Calculated properties

compound, space group, method, remark, result, measured
trigonal Al2CrV6, P-3m1, r²SCAN, -, Curie Weiss temperature -768 K, -
triclinic ZnAgSr2F8, P-1, r²SCAN, -, Curie Weiss temperature 2.8 K, -
monoclinic CoAg2CaF6, P21/c, r2SCAN+U, -, Curie Weiss temperature -0.040 K, -
YFe2O4, P-1, r²SCAN, -, Curie Weiss temperature -280 K, "YFe2O4 (R-3m): Curie-Weiss temperature = -400 K (single crystal, oxygen-deficient, non-stoichiometric, magnetic susceptibility)"
orthorhombic AlCo2ScY, Imm2, r²SCAN, "With all its spins parallel, the crystal lies 11 meV per spin above this order in r2SCAN, which is far more than in the model. So its spins don't follow the model, and none of these values can be relied on", Curie Weiss temperature 430 K, -
tetragonal Ni9V2As, P4/mmm, r²SCAN, -, Curie Weiss temperature 135 K, -
trigonal GdLaCs2O4, P-3m1, r²SCAN, -, Curie Weiss temperature -20 K, -
triclinic Co6OF11, P1, r2SCAN+U, -, Curie Weiss temperature -167 K; magnon bandwidth 41 meV, -
triclinic C16H20CuN4O6, P-1, r2SCAN+rVV10, -, Curie Weiss temperature -0.46 K, -
tetragonal VNaK2OF5, I4mm, r2SCAN+U, -, Curie Weiss temperature -0.50 K, -
triclinic C16H24CoN6O12, P-1, r2SCAN+rVV10, -, Curie Weiss temperature -0.12 K, -
monoclinic Mn3Tl2F8, C2/m, r2SCAN+U, -, Curie Weiss temperature 17 K, -
monoclinic CaAgSe2O6, C2/c, r²SCAN, -, Curie Weiss temperature -54 K, -
orthorhombic Co2ZrY, Amm2, r²SCAN, "With all its spins parallel, the crystal lies 7.4 meV per spin above this order in r2SCAN, which is far less than in the model. So its spins don't follow the model, and none of these values can be relied on", Curie Weiss temperature 419 K, -
monoclinic Sc3MnO7, P21, r²SCAN, -, Curie Weiss temperature 74 K, -
NbV2Pt, P42/mmc, r²SCAN, "The state that began with all its spins parallel has moments of quite other sizes, and lies 61 meV per spin above this order in r2SCAN, which is far less than in the model. So its spins don't follow the model, and none of these values can be relied on", Curie Weiss temperature -743 K, -
trigonal BiPtNi, P-3m1, r²SCAN, -, Curie Weiss temperature 132 K, -
orthorhombic MnRb2O3, Cmcm, r2SCAN+U, -, Curie Weiss temperature -57 K, -
rhombohedral Na2MnC2O6, R-3, r2SCAN+U, -, Curie Weiss temperature -33 K, -
monoclinic Mn4(C2O4)(PO4)2·2H2O, P21/c, r2SCAN+U+rVV10, -, Curie Weiss temperature -27 K, -
trigonal IrInScO6, P-31c, r²SCAN, -, Curie Weiss temperature -295 K, -
Tutton's salt Cs2Fe(SO4)2·6H2O, -, r2SCAN+U, -, Curie Weiss temperature 0.060 K, -
rhombohedral Cu3P2O8, R3, r2SCAN+U, "Some of its fitted couplings may be false, so none of these values can be relied on", Curie Weiss temperature -10 K, -
tetragonal V3MgSr4O12, I4/mmm, r2SCAN+U, -, Curie Weiss temperature -4.9 K, -
Ti3Pd, Pm-3n, r²SCAN, -, Curie Weiss temperature 94 K, -
orthorhombic ZnNiCoY2, Imm2, r²SCAN, -, Curie Weiss temperature -51 K, -
Rb4VBr6, R-3c, r2SCAN+U+rVV10, -, Curie Weiss temperature 0.14 K, -
orthorhombic TcK5O4F2, Amm2, r²SCAN, -, Curie Weiss temperature -4.9 K, -